DFT results

Q: What does r2SCAN give for the 119Sn Mössbauer spectrum of SrCuSn2 [Cmcm, orthorhombic]?
A: The mean isomer shift δ with respect to CaSnO3 or SnO2 is 1.99 mm/s.

Task: estimate the r²SCAN+rVV10 result for AgRuF7 [P21/c, monoclinic] (remark: without LO-TO splitting).
Answer: highest Γ-point phonon frequency 721 cm-1

Task: estimate the r²SCAN with HSE06 band edges result for a Se-on-S antisite defect (SeS) in Zn4Se3S [R3m, rhombohedral] (in the growth that favours it most) (remark: Its formation energy is below zero at every Fermi level, so either the crystal takes up this defect in bulk, or a competing phase that would limit it isn't listed).
Answer: defect formation energy of the 0 charge state for EF at the valence band edge -0.13 eV

Task: estimate the BEEF-vdW result for AuSbS2 [Pnma, orthorhombic].
Answer: cell volume per atom 26.2 A^3/atom